DFT (r2SCAN) run on AuGa4La (space group P2_1/m) finished: ΔE_hull = 109 meV per atom, cohesive energy of the solid = 3.63 eV per atom, total density of states (TDOS) at EF = 0.36 per eV per atom, Sommerfeld parameter γ from the bare DOS at EF = 5.10 mJ/(mol K²), density ρ = 8.45 g/cm^3, formation energy E_f calculated with spin–orbit coupling (SOC) = -0.520 eV per atom
DFT (r2SCAN) run on AuCo2La6 (space group Immm) finished: ΔE_hull = 49 meV per atom, cohesive energy of the solid = 4.25 eV per atom, total density of states (TDOS) at EF = 0.83 per eV per atom, Sommerfeld parameter γ from the bare DOS at EF = 17.64 mJ/(mol K²), density ρ = 7.57 g/cm^3, formation energy E_f calculated with spin–orbit coupling (SOC) = -0.206 eV per atom
PBEsol+DMFT run on CrCo3 (space group Pm-3m) finished: linear specific heat coefficient γ = 19.980 mJ/(mol K²)
DFT (r2SCAN) run on monoclinic HO2Tb finished: lattice vibrational entropy at 50 K = 5.2 J/(mol K), lattice vibrational entropy at 100 K = 18.8 J/(mol K), lattice vibrational entropy at 200 K = 48.8 J/(mol K), lattice vibrational entropy at 298 K = 74.8 J/(mol K), lattice vibrational entropy at 600 K = 130.0 J/(mol K), lattice vibrational entropy at 1000 K = 175.2 J/(mol K)
DFT (r2SCAN) run on CrSe4SnZn (space group Imma) finished: ΔE_hull = 81 meV per atom, cohesive energy of the solid = 3.25 eV per atom, total density of states (TDOS) at EF = 0.38 per eV per atom, Sommerfeld parameter γ from the bare DOS at EF = 6.23 mJ/(mol K²), density ρ = 5.61 g/cm^3, formation energy E_f calculated with spin–orbit coupling (SOC) = -0.628 eV per atom
DFT (r2SCAN) run on BaInMg2Zn (space group I4mm) finished: ΔE_hull = 40 meV per atom, cohesive energy of the solid = 2.14 eV per atom, total density of states (TDOS) at EF = 0.61 per eV per atom, Sommerfeld parameter γ from the bare DOS at EF = 7.20 mJ/(mol K²), density ρ = 4.34 g/cm^3
DFT (r2SCAN) run on bulk PtAl2 finished: volume change relative to the constituent elements = 9.19 %, enthalpy of formation from the elements = -279.6 kJ/mol, signed distance to the convex hull of competing phases (negative if stable) = -8.7 kJ/mol, Young modulus = 120 GPa, bulk modulus of elasticity = 142 GPa, shear modulus = 44 GPa
r2SCAN+U run on BiCr2GeO8 (space group Cmmm) finished: ΔE_hull = 103 meV per atom, total density of states (TDOS) at EF = 0.24 per eV per atom, Sommerfeld parameter γ from the bare DOS at EF = 6.7 mJ/(mol K²), density ρ = 6.72 g/cm^3, formation energy E_f calculated with spin–orbit coupling (SOC) = -1.706 eV per atom